Simulation summary

Formula; Space group; Case; Functional; Calculated band gap E_g [eV]
tetragonal Mo5Nb2Ta; I4/mmm; (001) plane strained biaxially by -0.5%; HSE12+SOC; 0.00
tetragonal NbTi(1 1 0) slab; P4/mmm; 7.2 Å thick; PBEsol; 0.00